Simulation summary

With r2SCAN, we obtain for Ca1 O4 Rb2 Th1 (No. 10) a Bader volume averaged over Rb sites of 24.3 Å³, a Bader volume averaged over Ca sites of 12.5 Å³, a Bader volume averaged over Th sites of 18.6 Å³ and a Bader volume averaged over O sites of 17.0 Å³.
Calculations on C₁₂H₆F₆N₂O (No. 15) with r2SCAN+rVV10 yield a Bader volume averaged over C sites of 8.8 Å³, a Bader volume averaged over H sites of 6.2 Å³, a Bader volume averaged over O sites of 14.9 Å³, a Bader volume averaged over N sites of 16.2 Å³ and a Bader volume averaged over F sites of 14.8 Å³.